Calculated properties

| Compound | Space group | System | Functional | Remark | Formation energy [eV/atom] |
|---|---|---|---|---|---|
| GdRh2Si2 | I4/mmm | - | r²SCAN | - | -1.17 |
| La3Cu2Si3 (lanthanum copper silicide) | Cmcm, orthorhombic | - | r²SCAN | - | -0.66 |
| Cs2K3NaH4Br2 | Amm2, orthorhombic | - | LDA | - | -0.77 |
| AgZnAlTe3 | Cm | - | HSE06 | - | -0.52 |
| FeBi2PbO6 (iron bismuth lead oxide) | R3, rhombohedral | R3 ordering, 29% unlike pairs | PBEsol | doubtful | -1.18 |
| intermetallic HfTiIr4Zn2 | I4mm, tetragonal | - | r²SCAN | - | -0.76 |
| intermetallic Mo2Cu | I4/mmm, tetragonal | - | LDA | - | 0.29 |
| intermetallic ZrAgSn | P-62m, hexagonal | - | PBEsol | - | -0.27 |
| SnGeSiO6 | P312, trigonal | - | LAK | - | -2.23 |
| NiGaSbS4 | Pnma, orthorhombic | - | r²SCAN+rVV10 | - | -0.51 |